r2SCAN + SOC run on CoNiPt2 in P4/mmm finished: spin magnetisation = 0.83 T
r2SCAN + SOC run on Mn3Ni5 in Cmmm finished: spin magnetisation = 0.75 T